Calculated properties

As2 W1 (space group Cmc21) was studied in WC (remark: doubtful: it includes the strain energy of another functional's geometry), where its energy relative to the C2/m phase equals 62.32 meV per atom.